Calculated properties

Within r²SCAN, Co₃Sb (#63) is found to have a magnetic moment of 5.3 μB per formula unit.
MgGeTeO₆ (#102) was studied in r²SCAN, where its total spin moment equals 0.00 μB/formula unit.
Mn₇InO₁₂ (#12) was studied in r²SCAN (remark: another spin order may be lower), where its magnetic moment per formula unit equals 27.96 μB.
Within r2SCAN+rVV10, Am₂CuKSe₄ (#63) is found to have a magnetic moment of 12.0 μB per formula unit.
InTi₂C₂ (#139) was studied in r²SCAN, where its total spin moment equals 0.00 μB/formula unit.
Within GGA-PBEsol, Mn₃Hg₂O₅ (#139) (remark: another spin order may be lower) is found to have a net magnetic moment of 10.83 μB per formula unit.
Within SCAN, MnLaSi₃ (#107) is found to have a total magnetic moment of 0.00 μB/formula unit.
RhPSe (#198) was studied in r2SCAN+rVV10, where its magnetic moment per formula unit equals 0.00 μB.
Ag₂Au₅V (#139) was studied in HSEsol (remark: another spin order may be lower), where its magnetic moment equals 2.63 μB/formula unit.
Within r²SCAN, Fe2RuIr6 (P-1) is found to have a magnetic moment per formula unit of 0.00 μB.
Within r²SCAN, IrRuO₃ (#11) (remark: the magnetic order is undecided) is found to have a total spin moment of 0.2 μB per formula unit.
RhSrAs (#198) was studied in r²SCAN, where its total magnetic moment equals 0.00 μB per formula unit.